DFT results

Nb₂FeLaO₇Br [P4/mmm, tetragonal] by PBEsol+SOC (remark: another spin order may be lower) -> net moment per formula unit 4.15 μB
FeSbS [P21/c] by DFT-r2SCAN -> net moment per formula unit 0.00 μB
Na2MnPuSe4 [P2/m] by DFT-r2SCAN -> net moment per formula unit 9.00 μB
cubic VCaO₃ by DFT-r2SCAN (remark: doubtful: the smearing may have much effect on the result; another spin order may be lower) -> net moment per formula unit 0.98 μB